{"compound": "Pr3OsI3", "space_group": "P21/m", "method": "r2SCAN+rVV10", "electron occupation of the 5d subshell per praseodymium atom": 2.1, "DOS-weighted average of E − E_VBM over occupied Pr 5d states [eV]": -2.53, "electron occupation of the 5d subshell per osmium atom": 7.2, "DOS-weighted average of E − E_VBM over occupied Os 5d states [eV]": -1.84, "electron occupation of the 5p subshell per iodine atom": 5.3, "DOS-weighted average of E − E_VBM over occupied I 5p states [eV]": -4.30}